* Tl₂O (R3̄m): r2SCAN + spin-orbit coupling (remark: The undoped crystal's own electrons and holes change the coefficient by 10 μV/K or more up to 10¹⁸ per cm³ at 600 K and up to 10¹⁹ at 900 K, and the second set's often at heavier doping and lower temperature too. Those values, of which some even have their sign reversed, hang on the gap, and on giving electrons and holes the same relaxation time. r2SCAN usually makes a gap too narrow. HSE06 gives these bands a gap of 0.89 eV) Seebeck coefficient at zero doping and 600 K with 1/τ(E) ∝ DOS(E) -579 μV K⁻¹, Seebeck coefficient at zero doping and 900 K with 1/τ(E) ∝ DOS(E) -394 μV K⁻¹
* non-crystalline Ta₁₈.₂Zr₁₂.₁O₆₉.₇: r2SCAN+rVV10 (remark: a learned potential made the glass) material density 6.82 g cm⁻³
* ordered Cd₀.₅Zn₀.₅Sn₀.₅Ge₀.₅O₂ (Pm), +4.5% shear, axes [010] and [001]: GGA-PBEsol energy relative to the unstrained structure 2.377 meV per atom, shear stress τ 1.202 GPa
* Y6AlS5 (C2/m): r2SCAN meta-GGA (remark: metallic, and in good metals electrons carry most of the heat) Pugh's ductility index (B/G) 1.58, longitudinal sound velocity vL 5.88 km/s, transverse sound velocity 3.44 km/s, mean sound speed 3.82 km/s, Debye temperature (ΘD) 404 K, minimum lattice thermal conductivity κ_min 0.90 W/m-K
* IrPS₃Se (C2/m), free-standing 2D crystal, number of layers: 2: r2SCAN+D3(BJ) conduction band minimum below the vacuum level 4.2 eV
* Ni₂₁Pt₂B₆ (Fm3̄m): r2SCAN meta-GGA net spin magnetic moment including spin–orbit interaction 2.81 μB per formula unit
* Na₃Li₃HgBr₈ (R3̄m): r2SCAN+rVV10 shifted to the HSE06 gap ordinary index no at 589 nm (E ⊥ c) 1.92, nc(589 nm) 1.89
* Ti₂PtPd (Cmmm), cadmium replacing palladium (Cd_Pd), site fraction 1/8: BEEF-vdW DOS within ~0.4 eV of EF 1.131 states/eV per atom
* CaAg3Pd4O12 (Im-3): r2SCAN meta-GGA bulk modulus B0 195 GPa
* TaNb3SbN3 (Cm): GGA-PBEsol lowest zone-center optical phonon frequency (negative if imaginary) 83.84 1/cm
* V₄O₇ (P1̄): vdW-DF3-opt2 ΔHf -2.5 eV per atom [measured: formation enthalpy -635 kcal/mol, or -2.5 eV/atom (298 K)]
* Li₂SrZn₂Ge₂ (R3̄m): r2SCAN meta-GGA 4d-projected local density of states at the Fermi level per eV per strontium atom 0.42, 3d-projected local density of states at the Fermi level per eV per zinc atom 0.008, 4s-projected local density of states at the Fermi level per eV per germanium atom 0.007, 4p-projected local density of states at the Fermi level per eV per germanium atom 0.23
* C₆H₄Cu₂N₄S₂ (P2₁/c): r2SCAN+rVV10 (remark: without LO-TO splitting) highest phonon wavenumber at q = 0 (without LO–TO splitting) 3182 1/cm
* VSb₂ (I4/mcm): r2SCAN meta-GGA largest atomic magnetic moment 1.29 μ_B, net magnetization 0.00 T, absolute DOS spin polarization at EF 0.00 %, lowest energy among non-FM spin configurations, referenced to FM -9 meV per magnetic atom
* BiIrBr₆ (C2): r2SCAN+rVV10 electric field gradient Vzz at Bi 13.5 ×10²¹ V/m², asymmetry parameter η of the Bi EFG tensor 0.15, Bi NQCC (absolute value) 138 MHz, maximum bismuth nuclear quadrupole resonance (NQR) frequency 23.0 MHz
* Ag₃NbS₄ (P4̄3m): HSE06 hybrid DFT calculated minimum vertical gap between the valence and conduction bands 2.89 eV, calculated Eg (with SOC) 2.51 eV
* Li₈Cu₅O₁₀ (Cm): r2SCAN meta-GGA AFM ordering temperature (TN) 40 K, mean-field ordering temperature 70 K, Curie-Weiss temperature θCW -48 K, magnon band width 46 meV, spin-wave velocity along the fastest direction 18 km/s, lowest spin-wave speed c_min 3.1 km/s
* (1 0 0)-oriented FrAlGe surface (P4/nmm), film 10.8 angstroms in thickness: TASK WF 1.8 eV
* Sr₃GeO₅ (I4cm): r2SCAN meta-GGA elastic modulus c11 139 GPa, elastic modulus c12 41.6 GPa, elastic modulus c13 60.8 GPa, elastic modulus c33 138 GPa, elastic modulus c44 66.0 GPa, elastic modulus c66 48.1 GPa
* TiOBr (Pmmn), at 300 K: r2SCAN+U+rVV10 κL along a in a single 100 nm grain 7.6 W/m-K, intragranular κ_lat along the b axis (grain size 100 nm) 11 W/m-K, c-axis κph within one 100 nm crystallite 0.57 W/m-K
* MnPt6In (P4/mmm): r2SCAN meta-GGA Mn 3d orbital occupancy per atom 5.5, occupied Mn 3d band center relative to the Fermi level -2.86 eV, Pt 5d orbital occupancy per atom 9.0, occupied Pt 5d band center relative to the Fermi level -3.32 eV, In 5s orbital occupancy per atom 1.2, occupied In 5s band center relative to the Fermi level -6.62 eV
* CsPuCl₆ (P3̄1c): r2SCAN+rVV10 shifted to the HSE06 gap ordinary index no at 589 nm (E ⊥ c) 1.97, nc(589 nm) 1.96
* Ba₂Fe₂P₂N (C2/m): r2SCAN shifted to the HSE06 gap calculated offset of the absorption onset above the band gap 0.17 eV, direct absorption edge (α = 10 μm⁻¹) 1.65 eV, absorption coefficient at 589 nm from direct transitions 33 per μm, limiting efficiency of a 0.5-micrometre-thick solar cell based on the direct absorption spectrum 27.8 %
* YMgAl₄ (Immm): r2SCAN meta-GGA g(EF) 0.35 per eV per atom
* CaMnCoC2 (I-4m2): r2SCAN meta-GGA ħω_p 2.56 eV, RMS Fermi velocity 2.48 ×10⁵ m/s, ρλ 21.2 ×10⁻¹⁶ Ω m², minimum plasma energy ħω_p 1.93 eV, maximum plasma energy ħω_p 2.82 eV, best-axis ρλ 19.3 ×10⁻¹⁶ Ω m²
* CaLaNi₄Si₂ (P6̄m2): r2SCAN meta-GGA calculated bandgap 0.0 eV
* ordered PbI₁.₅Br₀.₅ (P6₃mc): r2SCAN+rVV10 energy above the ground-state hull 12 meV per atom, atomisation energy per atom 2.81 eV per atom, D_calc 5.99 g cm⁻³, SOC-corrected formation energy -0.713 eV per atom
* RuPdGaAl (Pmmm): r2SCAN meta-GGA electric field gradient Vzz at Ru 0.93 ×10²¹ V/m², asymmetry parameter η of the Ru EFG tensor 0.29, Ru NQCC (absolute value) 10.3 MHz, maximum ruthenium nuclear quadrupole resonance (NQR) frequency 3.05 MHz, electric field gradient Vzz at Pd 6.10 ×10²¹ V/m², asymmetry parameter η of the Pd EFG tensor 0.08
* Bi2GaI4 (P-421m): r2SCAN, from the optical spectrum free-carrier plasma energy 1.78 eV
* Sc₅Re₂C₇ (Cmmm): r2SCAN meta-GGA rigidity modulus 118 GPa, Young's modulus E 292 GPa, Poisson's ratio 0.24, D_calc 6.63 g cm⁻³, B 189 GPa, universal anisotropic index 0.45
* TiNbC₂ (I4₁/amd): G₀W₀@r2SCAN τe at 2 eV (G₀W₀) 8.8 fs, single-shot GW inelastic MFP of excited electrons at 2 eV 3.7 nm, single-shot GW inelastic MFP of excited electrons at 5 eV 1.5 nm, G0W0 quasiparticle lifetime of holes 2 eV below the Fermi level 15.0 fs, hole λ_inel (2 eV, G₀W₀) 10.9 nm
* Zn₇Ga₅ (C2/m): r2SCAN meta-GGA bulk modulus B0 71 GPa